Calculated properties

When TiSHCl (R3m) is calculated with rVV10 (remark: without LO-TO splitting), the highest zone-center phonon frequency is 1223 cm⁻¹.